Calculated properties

* Zr2Ge2SO (P4mm, no. 99): MACE-MPA-0 (machine-learned potential) unit cell volume (6 atoms) 97.09 Å³
* Zn3SeS2 (Cc): r2SCAN meta-GGA unit cell volume (Z = 4) 493.9 Å³
* Li2VNbO6 (R3, no. 146): revPBE volume of the conventional unit cell (hexagonal axes, 30 atoms) 322.1 Å³
* SrCaTe2 (R-3m, no. 166): mBEEF cell volume V (hexagonal axes) 430.0 Å³, number of formula units Z 3
* CoPdCu2In (P3m1, no. 156): r2SCAN meta-GGA (remark: not the ground state) unit cell volume (Z = 1) 76.26 Å³
* SrNd2Co2Si3O12 (I4_1/acd, no. 142): r2SCAN+U unit-cell volume 1898 Å³, number of atoms in the cell 160
* wurtzite cadmium(II) sulfide: MACE-MPA-0 (a learned potential that was trained on PBE), at its own relaxed structure and not DFT's cell volume 105.3 Å³, number of atoms in the cell 4, volume per atom 26.32 Å³
* TlAs3O8 (C2/c, no. 15): HSE06 hybrid DFT unit cell volume (48 atoms) 700.8 Å³
* RbMo3S3 (P6_3/m, no. 176): r2SCAN+rVV10 unit cell volume 305.6 Å³, number of atoms in the cell 14, volume per atom 21.83 Å³
* LiNbN2 (R-3m, no. 166): HSE06 hybrid DFT unit-cell volume (hexagonal axes) 147.4 Å³, number of formula units Z 3
* Ir3Zn2 (R-3m, no. 166): PET-OMat-S (machine-learned potential) cell volume (hexagonal axes) 214.6 Å³, number of formula units Z 3
* W2Co3Pt4 (C2/m, no. 12): HSE06 hybrid DFT (remark: doubtful: the cell isn't fully relaxed) unit cell volume (18 atoms) 254.2 Å³
* Ti4GeSiN2 (P-6m2, no. 187): r2SCAN meta-GGA unit cell volume 99.84 Å³, number of atoms in the cell 8, volume per atom 12.48 Å³
* Na10EuSn12 (I-43m, no. 217): r2SCAN meta-GGA unit cell volume 1417 Å³, number of formula units Z 2
* Hf3NbCN2 (Imm2, no. 44): DFT (PBEsol) unit cell volume (Z = 2) 181.4 Å³
* CoSbTe (P2_13, no. 198): r2SCAN meta-GGA conventional cell volume (Z = 4) 244.1 Å³, volume per atom 20.34 Å³
* CdI2-type MgBr2 (P-3m1): PBE+D4 unit cell volume (3 atoms) 80.00 Å³, volume per atom 26.67 Å³
* KSbTe (P4/nmm): r2SCAN+rVV10 unit cell volume 213.8 Å³, number of formula units Z 2
* TlTc(SO4)2 (R-3, no. 148): r2SCAN meta-GGA volume of the unit cell (hexagonal axes) 508.3 Å³, number of atoms in the cell 36
* SrLaO2(O2) (Cm, no. 8): r2SCAN meta-GGA unit cell volume 199.0 Å³, number of atoms in the cell 12
* TaNiP (Pnma, no. 62): r2SCAN meta-GGA cell volume V 152.9 Å³, number of formula units Z 4
* chalcopyrite MgSiAs2 (I-42d): r2SCAN+D3(BJ)-ATM unit-cell volume 369.6 Å³, number of formula units Z 4
* CsRbPdH2 (Cmcm): DFT-LDA volume of the unit cell 451.2 Å³, number of formula units Z 4, volume per atom 22.56 Å³
* Rb4IF3 (Pm-3m, no. 221): DFT (PBEsol) unit cell volume 260.1 Å³, number of formula units Z 1